DFT results

DFT-r2SCAN run on LiGeTaO5 (No. 9) finished: cell volume (Z = 4) = 408.3 Å³
DFT-r2SCAN run on W3Ti2SiC6 (No. 189) finished: cell volume (Z = 1) = 140.2 Å³
rev-vdW-DF2 run on ScBN2 (P-6m2) finished: cell volume (Z = 1) = 60.68 Å³, volume per atom = 15.17 Å³
rev-vdW-DF2 run on CdInN (No. 129) finished: cell volume = 105.5 Å³, number of atoms in the cell = 6
PET-MAD-S 1.6 (machine-learned potential) run on shandite Ni3Sn2S2 finished: cell volume (hexagonal axes, 21 atoms) = 344.5 Å³
PBE+D3(BJ) run on CdSbSnI (No. 59) finished: cell volume (8 atoms) = 240.2 Å³
DFT-PBEsol run on MoNi5Al4 (P4/mmm) finished: cell volume (10 atoms) = 119.4 Å³
DFT-PBEsol run on TiAsH (No. 216) finished: cell volume (12 atoms) = 182.4 Å³